Crystal, Symmetry, Functional, Result
Ba5Ag2Au, C2/c, DFT (r2SCAN), states at the Fermi level per eV per atom of its element (Ba 5d) 1.02; states at the Fermi level per eV per atom of its element (Ag 4d) 0.022; states at the Fermi level per eV per atom of its element (Au 5d) 0.033
SrMg₁₁Cu, "C2/m, no. 12", DFT (r2SCAN), states at the Fermi level per eV per atom of its element (Sr 4d) 1.41; states at the Fermi level per eV per atom of its element (Cu 3d) 0.063
Sr₂PtScO₆, "C2/m, no. 12", DFT (r2SCAN), states at the Fermi level per eV per atom of its element (Sr 4d) 0.061; states at the Fermi level per eV per atom of its element (Pt 5d) 1.36; states at the Fermi level per eV per atom of its element (Sc 3d) 0.022; states at the Fermi level per eV per atom of its element (O 2p) 0.37
TiTaAlC, "P6̄m2, no. 187", DFT (r2SCAN), states at the Fermi level per eV per atom of its element (Ti 3d) 0.73; states at the Fermi level per eV per atom of its element (Ta 5d) 0.37; states at the Fermi level per eV per atom of its element (Al 3p) 0.12; states at the Fermi level per eV per atom of its element (C 2p) 0.035
Sr₆P₃F, "Cmc2₁, no. 36", r²SCAN+rVV10, states at the Fermi level per eV per atom of its element (Sr 4d) 0.34; states at the Fermi level per eV per atom of its element (P 3p) 0.13; states at the Fermi level per eV per atom of its element (F 2p) 0.029
Fe₂Pt₅Al, "Pbam, no. 55", DFT (r2SCAN), states at the Fermi level per eV per atom of its element (Fe 3d) 0.80; states at the Fermi level per eV per atom of its element (Pt 5d) 0.23; states at the Fermi level per eV per atom of its element (Al 3p) 0.13
Y₂CoIr₃P₄, "P4̄m2, no. 115", DFT (r2SCAN), states at the Fermi level per eV per atom of its element (Y 4d) 0.54; states at the Fermi level per eV per atom of its element (Co 3d) 0.61; states at the Fermi level per eV per atom of its element (Ir 5d) 0.32; states at the Fermi level per eV per atom of its element (P 3p) 0.23
Sr₂Ag₃In₂, "Cmcm, no. 63", DFT (r2SCAN), states at the Fermi level per eV per atom of its element (Sr 4d) 0.47; states at the Fermi level per eV per atom of its element (Ag 4d) 0.035; states at the Fermi level per eV per atom of its element (In 5s) 0.060; states at the Fermi level per eV per atom of its element (In 5p) 0.47
LaHfPd₂, "R3̄m, no. 166", DFT (r2SCAN), states at the Fermi level per eV per atom of its element (La 5d) 0.80; states at the Fermi level per eV per atom of its element (La 4f) 0.094; states at the Fermi level per eV per atom of its element (Hf 5d) 1.37; states at the Fermi level per eV per atom of its element (Pd 4d) 0.12
Ca₈PdIn₂, "C2/m, no. 12", DFT (r2SCAN), states at the Fermi level per eV per atom of its element (Ca 3d) 0.60; states at the Fermi level per eV per atom of its element (Pd 4d) 0.064; states at the Fermi level per eV per atom of its element (In 5s) 0.021; states at the Fermi level per eV per atom of its element (In 5p) 0.77
Sc₂TiAl₃, "P6₃/mmc, no. 194", DFT (r2SCAN), states at the Fermi level per eV per atom of its element (Sc 3d) 0.87; states at the Fermi level per eV per atom of its element (Ti 3d) 1.66; states at the Fermi level per eV per atom of its element (Al 3p) 0.20
inverse Heusler Fe₂NiSi, -, DFT (r2SCAN), states at the Fermi level per eV per atom of its element (Fe 3d) 0.38; states at the Fermi level per eV per atom of its element (Ni 3d) 0.54; states at the Fermi level per eV per atom of its element (Si 3p) 0.23
Sr₄Mg₃Ir₂, "C2/m, no. 12", DFT (r2SCAN), states at the Fermi level per eV per atom of its element (Sr 4d) 0.60; states at the Fermi level per eV per atom of its element (Ir 5d) 0.34
LaCu3Ga2, P63/mmc, DFT (r2SCAN), states at the Fermi level per eV per atom of its element (La 5d) 0.85; states at the Fermi level per eV per atom of its element (La 4f) 0.080; states at the Fermi level per eV per atom of its element (Cu 3d) 0.11; states at the Fermi level per eV per atom of its element (Ga 4s) 0.041; states at the Fermi level per eV per atom of its element (Ga 4p) 0.47
HfTa₃Cr₈, "P3m1, no. 156", DFT (r2SCAN), states at the Fermi level per eV per atom of its element (Hf 5d) 0.25; states at the Fermi level per eV per atom of its element (Ta 5d) 0.33; states at the Fermi level per eV per atom of its element (Cr 3d) 0.72
Mg₈Au₃Sn₂, "Cmmm, no. 65", DFT (r2SCAN), states at the Fermi level per eV per atom of its element (Au 5d) 0.023; states at the Fermi level per eV per atom of its element (Sn 5s) 0.020; states at the Fermi level per eV per atom of its element (Sn 5p) 0.34
Y2AuO4, I4/mmm, DFT (r2SCAN), states at the Fermi level per eV per atom of its element (Y 4d) 0.003; states at the Fermi level per eV per atom of its element (Au 5d) 0.18; states at the Fermi level per eV per atom of its element (O 2p) 0.033
Sr₂Pt₆AlB, "R3̄m, no. 166", DFT (r2SCAN), states at the Fermi level per eV per atom of its element (Sr 4d) 0.17; states at the Fermi level per eV per atom of its element (Pt 5d) 0.22; states at the Fermi level per eV per atom of its element (Al 3p) 0.27; states at the Fermi level per eV per atom of its element (B 2p) 0.42
VFe2Rh, P4/mmm, DFT (r2SCAN), states at the Fermi level per eV per atom of its element (V 3d) 0.72; states at the Fermi level per eV per atom of its element (Fe 3d) 0.76; states at the Fermi level per eV per atom of its element (Rh 4d) 0.38
Mn3Se4, P-1, DFT (r2SCAN), states at the Fermi level per eV per atom of its element (Mn 3d) 0.081; states at the Fermi level per eV per atom of its element (Se 4p) 0.13
Sc₆PS₃, "P2₁/m, no. 11", DFT (r2SCAN), states at the Fermi level per eV per atom of its element (Sc 3d) 0.80; states at the Fermi level per eV per atom of its element (P 3p) 0.053; states at the Fermi level per eV per atom of its element (S 3p) 0.044
Mo₂P, "P2₁/m, no. 11", DFT (r2SCAN), states at the Fermi level per eV per atom of its element (Mo 4d) 0.67; states at the Fermi level per eV per atom of its element (P 3p) 0.077
BaPd₃Au₂, "P6/mmm, no. 191", DFT (r2SCAN), states at the Fermi level per eV per atom of its element (Ba 5d) 0.11; states at the Fermi level per eV per atom of its element (Pd 4d) 0.69; states at the Fermi level per eV per atom of its element (Au 5d) 0.17
La₃Zn₂Ge, "P3̄m1, no. 164", DFT (r2SCAN), states at the Fermi level per eV per atom of its element (La 5d) 1.27; states at the Fermi level per eV per atom of its element (La 4f) 0.14; states at the Fermi level per eV per atom of its element (Zn 3d) 0.012; states at the Fermi level per eV per atom of its element (Ge 4s) 0.027; states at the Fermi level per eV per atom of its element (Ge 4p) 0.43
Tm₃Pt₂Ga₉, "Immm, no. 71", DFT (r2SCAN), states at the Fermi level per eV per atom of its element (Tm 5d) 0.49; states at the Fermi level per eV per atom of its element (Pt 5d) 0.16; states at the Fermi level per eV per atom of its element (Ga 4s) 0.035; states at the Fermi level per eV per atom of its element (Ga 4p) 0.16
SrPdSb, "I4₁md, no. 109", r²SCAN+rVV10, states at the Fermi level per eV per atom of its element (Sr 4d) 0.21; states at the Fermi level per eV per atom of its element (Pd 4d) 0.28; states at the Fermi level per eV per atom of its element (Sb 5s) 0.017; states at the Fermi level per eV per atom of its element (Sb 5p) 0.54
Sr₃Zn₄, "Cmcm, no. 63", DFT (r2SCAN), states at the Fermi level per eV per atom of its element (Sr 4d) 0.92; states at the Fermi level per eV per atom of its element (Zn 3d) 0.007
Sr3InO, P63/mmc, r²SCAN+rVV10, states at the Fermi level per eV per atom of its element (Sr 4d) 0.29; states at the Fermi level per eV per atom of its element (In 5s) 0.013; states at the Fermi level per eV per atom of its element (In 5p) 0.96; states at the Fermi level per eV per atom of its element (O 2p) 0.025
YRh₄Sn₆, "I4̄2m, no. 121", DFT (r2SCAN), states at the Fermi level per eV per atom of its element (Y 4d) 0.68; states at the Fermi level per eV per atom of its element (Rh 4d) 0.52; states at the Fermi level per eV per atom of its element (Sn 5s) 0.035; states at the Fermi level per eV per atom of its element (Sn 5p) 0.30
La₃Rh₂Cu₂Ge₂Si₂, "Immm, no. 71", DFT (r2SCAN), states at the Fermi level per eV per atom of its element (Si 3p) 0.32
ScHf₃Sn₂C₂, "P3m1, no. 156", DFT (r2SCAN), states at the Fermi level per eV per atom of its element (Sc 3d) 0.41; states at the Fermi level per eV per atom of its element (Hf 5d) 0.50; states at the Fermi level per eV per atom of its element (Sn 5s) 0.022; states at the Fermi level per eV per atom of its element (Sn 5p) 0.21; states at the Fermi level per eV per atom of its element (C 2p) 0.057
Ag3Au4Zn2, C2/m, DFT (r2SCAN), states at the Fermi level per eV per atom of its element (Ag 4d) 0.040; states at the Fermi level per eV per atom of its element (Au 5d) 0.058; states at the Fermi level per eV per atom of its element (Zn 3d) 0.005